Computed values

Formula & Symmetry & measured & Functional & Result \\
\hline
vacancy-ordered double perovskite Cs2ZrBr6 & Fm-3m & - & r2SCAN+rVV10 & D_calc 4.43 g/cm^3; energy relative to competing phases -99 meV atom⁻¹; cohesive energy per atom 3.75 eV per atom \\
Ba₂CoO₆Si & P2₁, #4 & - & r2SCAN+U & D_calc 4.61 g/cm^3; energy relative to competing phases 102 meV atom⁻¹ \\
Ac₂NiO₆Tc & P2₁, #4 & - & r2SCAN+U & D_calc 8.99 g/cm^3; energy relative to competing phases 19 meV atom⁻¹ \\
InNi₄Yb & F4̄3m, #216 & - & DFT (r2SCAN) & D_calc 10.35 g/cm^3; energy relative to competing phases -26 meV atom⁻¹; cohesive energy per atom 4.14 eV per atom; Fermi-level density of states 0.82 per eV per atom \\
CaY2C & P63/mmc & - & DFT (r2SCAN) & D_calc 3.47 g/cm^3; cohesive energy per atom 4.75 eV per atom; Fermi-level density of states 0.822 per eV per atom \\
BaMgTl & P63/mmc & - & DFT (r2SCAN) & D_calc 5.89 g/cm^3; energy relative to competing phases 14 meV atom⁻¹; cohesive energy per atom 2.29 eV per atom; Fermi-level density of states 0.22 per eV per atom \\
hydrophilite (calcium chloride) & - & density = 2.22 g/cm³ (orthorhombic), cohesive energy = 4.23 eV per atom & r2SCAN+rVV10 & D_calc 2.25 g/cm^3; energy relative to competing phases 10 meV atom⁻¹; cohesive energy per atom 4.41 eV per atom \\
Li2NdTe2 & P-3m1 & - & DFT (r2SCAN) & D_calc 5.15 g/cm^3; energy relative to competing phases 14 meV atom⁻¹; Fermi-level density of states 0.32 per eV per atom \\
Sr2AlOsO6 & Fm-3m & - & hybrid DFT (HSE06) & D_calc 7.10 g/cm^3 \\
O₆Tb₂ & R3̄c, #167 & - & DFT (r2SCAN) & D_calc 7.37 g/cm^3; energy relative to competing phases 170 meV atom⁻¹ \\
ClPS & Ama2, #40 & - & r2SCAN+D4 & D_calc 1.98 g/cm^3; energy relative to competing phases 42 meV atom⁻¹ \\
KTaS3 & P21 & - & r2SCAN+rVV10 & D_calc 4.24 g/cm^3 \\
NTlZr₂ & P6₃/mmc, #194 & density = 9.6 g/cm³ (M2AX (211 MAX phase), theoretical density from lattice parameters) & DFT (r2SCAN) & D_calc 9.40 g/cm^3; energy relative to competing phases -27 meV atom⁻¹; cohesive energy per atom 5.68 eV per atom; Fermi-level density of states 0.44 per eV per atom \\
TlF (thallium fluoride) & Imm2, #44 & TlF (Pbcm): cohesive energy = 582 kJ/mol (heats of formation); TlF (orthorhombic, Pbcm): density = 8.36 g/cm³ & r2SCAN+rVV10 & D_calc 9.06 g/cm^3; energy relative to competing phases 25 meV atom⁻¹; cohesive energy per atom 3.48 eV per atom \\
Hg₂MgS₄Zn & I4̄2m, #121 & - & DFT (r2SCAN) & D_calc 5.49 g/cm^3; energy relative to competing phases 36 meV atom⁻¹; cohesive energy per atom 2.74 eV per atom \\
LiFeSe2 & Pna21 & - & DFT (r2SCAN) & D_calc 3.95 g/cm^3; cohesive energy per atom 3.62 eV per atom \\
ZrTa2Si & I41/amd & - & DFT-PBE & D_calc 10.85 g/cm^3; energy relative to competing phases 41 meV atom⁻¹; cohesive energy per atom 7.25 eV per atom; Fermi-level density of states 0.67 per eV per atom \\
KCaI₃ (potassium calcium iodide) & Cmcm, #63 & density = 3.81 g/cm³ & DFT-PBE & D_calc 3.64 g/cm^3; energy relative to competing phases 10 meV atom⁻¹; cohesive energy per atom 2.92 eV per atom \\
Zn2Pb & Fm-3m & - & DFT-PBEsol & D_calc 8.104 g/cm^3; average distance from each atom to its closest neighbor 2.823 angstrom; a 6.519 angstrom; average Zn-site bond length (4 nearest neighbors) 2.823 angstrom \\
FeMn₂O₆Ta & R3, #146 & - & DFT (r2SCAN) & D_calc 6.63 g/cm^3; energy relative to competing phases 37 meV atom⁻¹ \\
Li₂SnSrTe₄ & I4̄2m, #121 & - & r2SCAN+rVV10 & D_calc 4.79 g/cm^3; energy relative to competing phases 21 meV atom⁻¹; cohesive energy per atom 3.34 eV per atom \\
CoZn & Pm-3m & - & DFT (r2SCAN) & D_calc 8.46 g/cm^3; cohesive energy per atom 2.99 eV per atom; Fermi-level density of states 0.726 per eV per atom \\
MoBr2F2 & Cmmm & - & rev-vdW-DF2 & D_calc 4.67 g/cm^3; energy relative to competing phases 75 meV atom⁻¹; Fermi-level density of states 0.92 per eV per atom \\
CaMoO₃ & Pnma, #62 & density = 5.171 g/cm³ (perovskite type, X-ray cell volume) & DFT-PBEsol & D_calc 5.28 g/cm^3; Fermi-level density of states 0.50 per eV per atom \\
Tl2MnPdF6 & P4/mmm & - & r2SCAN+U & D_calc 7.29 g/cm^3; energy relative to competing phases 19 meV atom⁻¹ \\
KLiNaP & F4̄3m, #216 & - & DFT (r2SCAN) & D_calc 2.01 g/cm^3; energy relative to competing phases 103 meV atom⁻¹; cohesive energy per atom 2.18 eV per atom \\
Y2NiTe6 & Amm2 & - & DFT-PBEsol & D_calc 6.97 g/cm^3; Fermi-level density of states 0.38 per eV per atom \\
LiPd5P & P4/mmm & - & DFT (r2SCAN) & D_calc 9.20 g/cm^3; energy relative to competing phases 24 meV atom⁻¹; cohesive energy per atom 4.09 eV per atom; Fermi-level density of states 0.33 per eV per atom \\
CaCuF₆K₂ & P4/mmm, #123 & - & DFT (r2SCAN) & D_calc 3.27 g/cm^3; energy relative to competing phases 48 meV atom⁻¹; cohesive energy per atom 4.31 eV per atom \\
Cu₂NPS₂ & Cmc2₁, #36 & - & DFT (r2SCAN) & D_calc 4.60 g/cm^3; energy relative to competing phases 153 meV atom⁻¹; cohesive energy per atom 3.85 eV per atom \\
Ni₂YZn₃ & P6/mmm, #191 & - & r2SCAN+rVV10 & D_calc 7.50 g/cm^3; energy relative to competing phases -17 meV atom⁻¹; cohesive energy per atom 3.61 eV per atom; Fermi-level density of states 0.56 per eV per atom \\
hexagonal gallium telluride & - & GaTe (monoclinic, C2/m): density = 5.44 g/cm³ & optB86b-vdW & D_calc 5.33 g/cm^3 \\